Simulation summary

According to DFT-PBEsol, Au₂S in No. 224 has a lowest optical phonon frequency at Γ (imaginary shown as negative) of 16.76 1/cm.
At the r²SCAN+rVV10 level, Ga₂MgTe₄ in No. 166 shows an atomic volume of 30.5 Å³/atom.
According to DFT (r2SCAN), GaAsO₄ in No. 82 has a calculated energy band gap of 4.44 eV.
At the DFT (r2SCAN) level, Li2PdH4 in Cmce shows a formation energy from the elements of -0.34 eV per atom.
According to optB86b-vdW, InMg₂AsI₄ in No. 156 has a density ρ of 4.77 g/cm3.
According to r²SCAN+D3(BJ), an isolated sheet of Hg₃AsSe₃SI in No. 186 (1L) has a cleavage energy of 0.36 J m⁻².
At the hybrid DFT (HSE06) level, LaLiSe₂ in No. 166 shows a calculated min. direct gap of 3.26 eV.
According to hybrid DFT (HSE06), CuCaOF in No. 129 has a calculated energy band gap of 1.54 eV.